## Cu2RuWO6 (space group Pc)
r2SCAN meta-GGA results
maximum local magnetic moment: 0.89 Bohr magnetons
μ0M: 0.21 T
magnitude of the spin polarisation P at the Fermi energy: 100 %
energy by which FM order is favored over the best competing order: 13 meV per magnetic atom

## Ba2Mn2O5 (space group C2)
HSE06 hybrid DFT results
maximum local magnetic moment: 3.19 Bohr magnetons
μ0M: 0.00 T
energy by which FM order is favored over the best competing order: -59 meV per magnetic atom

## YCo2Cu2Al (space group Cmmm)
DFT (PBEsol) results
remark: the magnetic order is undecided
maximum local magnetic moment: 0.88 Bohr magnetons
μ0M: 0.00 T
magnitude of the spin polarisation P at the Fermi energy: 0.00 %
energy by which FM order is favored over the best competing order: -2 meV per magnetic atom

## CuPd2F6 (space group C2/m)
r2SCAN meta-GGA results
maximum local magnetic moment: 1.40 Bohr magnetons
μ0M: 0.00 T
energy by which FM order is favored over the best competing order: -4 meV per magnetic atom

## Co2Al2S5 (space group P1)
r²SCAN+rVV10 results
maximum local magnetic moment: 2.36 Bohr magnetons
μ0M: 0.05 T
energy by which FM order is favored over the best competing order: -107 meV per magnetic atom

## Y2Fe2Si2C (space group C2/m)
r2SCAN meta-GGA results
maximum local magnetic moment: 1.49 Bohr magnetons
μ0M: 0.00 T
magnitude of the spin polarisation P at the Fermi energy: 0.00 %
energy by which FM order is favored over the best competing order: -51 meV per magnetic atom

## Gd4NiCr2TiO12 (space group P-1)
DFT (PBEsol) results
maximum local magnetic moment: 6.75 Bohr magnetons
μ0M: 1.27 T
energy by which FM order is favored over the best competing order: -47 meV per magnetic atom

## TiNb (space group Pm-3m)
r2SCAN meta-GGA results
maximum local magnetic moment: 0.92 Bohr magnetons
μ0M: 0.00 T
magnitude of the spin polarisation P at the Fermi energy: 0.00 %
energy by which FM order is favored over the best competing order: -38.4 meV per magnetic atom

## Mg3RuO5 (space group Cmcm)
r2SCAN meta-GGA results
remark: the magnetic order is undecided
maximum local magnetic moment: 1.15 Bohr magnetons
μ0M: 0.00 T
energy by which FM order is favored over the best competing order: -0.9 meV per magnetic atom

## Ti2S3 (titanium sesquisulfide) (space group P63/mmc)
r2SCAN meta-GGA results
remark: the magnetic order is undecided
maximum local magnetic moment: 0.65 Bohr magnetons
μ0M: 0.00 T
magnitude of the spin polarisation P at the Fermi energy: 0.00 %
energy by which FM order is favored over the best competing order: -2 meV per magnetic atom

## La6MnSn2S14 (space group P3)
r2SCAN meta-GGA results
remark: the magnetic order is undecided
maximum local magnetic moment: 4.35 Bohr magnetons
μ0M: 0.10 T
energy by which FM order is favored over the best competing order: -1 meV per magnetic atom